tetragonal Al2BAs3 (I-4m2)
functional: PBEsol
cell volume V: 235.8 Å³
number of formula units Z: 2

TlAg2GaSe4 (I-4)
functional: HSE06+D3
cell volume V: 414.1 Å³
number of formula units Z: 2

AlCu (P21/m)
functional: PET-OMAD-S (machine-learned potential)
volume of the unit cell (4 atoms): 53.26 Å³

tetragonal BiOCl
functional: r2SCAN
unit cell volume (Z = 2): 114.9 Å³

rhombohedral Ta3FeO6F6 (R3m)
functional: r²SCAN+U+rVV10
cell volume V (hexagonal axes): 883.2 Å³
number of formula units Z: 3
volume per atom: 18.40 Å³

tetragonal NiMn3As (P4/mmm)
functional: PBE
remark: not the ground state
cell volume V: 91.95 Å³
number of atoms in the cell: 5

h-MgO (P63/mmc)
functional: LDA
unit cell volume (Z = 2): 43.81 Å³

tetragonal In2BC2 (I4/mmm)
functional: HSE12
volume of the unit cell: 132.8 Å³
number of formula units Z: 2